Calculated properties

crystal & symmetry & theory & result \\
\hline
Mg2FeSbO6 & P21/m & r²SCAN+U & average QTAIM charge of Mg 1.77 e; average QTAIM charge of Fe 1.95 e; average QTAIM charge of Sb 3.05 e; average QTAIM charge of O -1.42 e \\
Co1 Zr2 & Pnma & r²SCAN & real part of the dielectric function at 633 nm 7.3; dielectric loss factor ε″ at 633 nm wavelength 23 \\
Ga1 Pt1 Zr1 & P63/mmc & HSE06 & frequency of the lowest Γ-point optical mode (negative values denote imaginary frequencies) 45.82 cm⁻¹ \\
C11H11NO3 & P-1 & r²SCAN+rVV10 & dE_g/dP -59.7 meV/GPa; calculated slope of E_g versus the natural logarithm of volume 0.75 eV; calculated volume deformation potential of the minimum direct band gap 0.92 eV; modulus of hydrostatic compression 12.5 GPa \\